| Crystal | Space group | Method | Result |
|---|---|---|---|
| stannite HgCu2GeTe4 | #121 | Boltzmann equation in r²SCAN | share of the lattice thermal conductivity that is tunnelling between modes at 300 K by the Boltzmann equation in r2SCAN 2.57 %; mean width of the phonons, as a share of their frequency, at 300 K by the Boltzmann equation in r2SCAN 2.28 % |
| cubic Co2CdO4 | #227 | Boltzmann equation in r²SCAN | share of the lattice thermal conductivity that is tunnelling between modes at 300 K by the Boltzmann equation in r2SCAN 3.56 %; ratio of the best direction's lattice thermal conductivity to the worst's at 300 K by the Boltzmann equation in r2SCAN 1.00; lattice thermal conductivity in its worst direction at 300 K by the Boltzmann equation in r2SCAN 20.42 W/(m K); mean width of the phonons, as a share of their frequency, in r2SCAN at 300 K 0.6 %; mean lattice thermal conductivity in r2SCAN at 300 K 20.42 W/(m K) |